YbRuS3 [Pnma] by r2SCAN -> unit cell volume (Z = 4) 360.1 Å³, volume per atom 18.00 Å³
L10 NiCu [P4/mmm] by EAM (force field) -> unit cell volume (2 atoms) 22.68 Å³
WRu3O8 [Cmmm] by PBE -> cell volume (24 atoms) 262.0 Å³, volume per atom 10.92 Å³
MoAl5 [R-3c] by PET-OMat-S (machine-learned potential) -> conventional cell volume (hexagonal axes) 555.2 Å³, number of atoms in the cell 36, volume per atom 15.42 Å³
Li3Mg2Zr2B2 [P-6m2] by PBE -> volume of the conventional unit cell (9 atoms) 165.6 Å³
Fe8CN [Fm-3m] by PBE -> unit cell volume 431.9 Å³, number of atoms in the cell 40
Ga3AlPSb3 [Cm] by PET-MAD-S 1.6 (machine-learned potential) -> unit cell volume (16 atoms) 427.0 Å³, volume per atom 26.69 Å³
Cd3In [Pm-3m] by PET-OMat-S (machine-learned potential) -> unit cell volume (Z = 1) 96.89 Å³
V3As2Se3 [P-1] by r2SCAN+rVV10 -> unit cell volume 589.4 Å³, number of formula units Z 4
ordered Sn0.5Ge0.5Pb3 [P-42m] by PET-OMat-S (machine-learned potential) -> unit cell volume 319.5 Å³, number of atoms in the cell 8
Nb2W2Mo3 [R3m] by PET-OMat-S (machine-learned potential) -> unit cell volume (hexagonal axes) 358.3 Å³, number of formula units Z 3, volume per atom 17.06 Å³
Ir2CuB [P-6m2] by r2SCAN -> cell volume (4 atoms) 47.60 Å³, volume per atom 11.90 Å³
PbSiGe2 [P3m1] by PET-MAD-S 1.6 (machine-learned potential) -> unit-cell volume (Z = 1) 107.2 Å³
ordered Hf0.75Ti0.25O2 [Immm] by PBEsol -> conventional cell volume (24 atoms) 284.1 Å³
In2AlN3 [Cmc21] by r2SCAN -> unit cell volume 326.2 Å³, number of atoms in the cell 24, volume per atom 13.59 Å³
GdPdBi [F-43m] by MACE-MPA-0 (machine-learned potential) -> volume of the conventional unit cell 310.4 Å³, number of atoms in the cell 12
Ta2ZnAl5 [P4/mmm] by r2SCAN -> cell volume 125.0 Å³, number of formula units Z 1
Pb2ZrMoO6 [C2] by r2SCAN+U -> unit cell volume (20 atoms) 279.4 Å³, volume per atom 13.97 Å³
GdIn3 [Pm-3m] by r2SCAN -> unit-cell volume (Z = 1) 99.36 Å³, volume per atom 24.84 Å³
BaSrRu2O6 [P4/mmm] by PBE -> unit cell volume 128.9 Å³, number of formula units Z 1
IrGa4Al [I4/mcm] by r2SCAN -> unit cell volume (24 atoms) 398.1 Å³, volume per atom 16.59 Å³
ordered CaBr0.5I1.5 [P3m1] by PBE+D3(BJ) -> unit cell volume 225.2 Å³, number of atoms in the cell 6
Cd4MgSe5 [R-3m] by SevenNet-l3i5 (machine-learned potential) -> volume of the conventional unit cell (hexagonal axes) 696.6 Å³, number of formula units Z 3
zinc diarsenide (ZnAs2) [Pna21] by MACE-MPA-0 (machine-learned potential) -> cell volume (12 atoms) 289.4 Å³
TiTaWMo [Cmm2] by r2SCAN+SOC -> unit cell volume (Z = 2) 130.8 Å³
Sr2MnS3 [Pnma] by r2SCAN+rVV10 -> cell volume V (Z = 4) 569.5 Å³, volume per atom 23.73 Å³
SrAuSi3 [I4mm] by vdW-DF-cx -> unit cell volume 192.1 Å³, number of atoms in the cell 10
Ga4O3(AsO4)2 [P1] by r2SCAN+D4 -> volume of the unit cell 237.5 Å³, number of atoms in the cell 17
TaAl12 [Im-3] by revTPSS -> unit-cell volume 438.8 Å³, number of atoms in the cell 26
ordered Sn1.5Ge1.5As4 [R3] by PBE+D3 -> unit cell volume (hexagonal axes, 42 atoms) 1105 Å³, volume per atom 26.30 Å³
YFeC2 [Cc] by PBEsol -> unit cell volume (16 atoms) 188.3 Å³
Rb2CuAsO4 [P21/m] by r2SCAN -> unit cell volume 301.8 Å³, number of atoms in the cell 16